Computed values

crystal, symmetry, functional, net moment [μB/atom]
AgTeO3, P21/m, r²SCAN, 0.0